Task: estimate the r2SCAN+rVV10 result for Rb2AgBr3Cl [Amm2].
Answer: unit cell volume (14 atoms) 489.7 Å³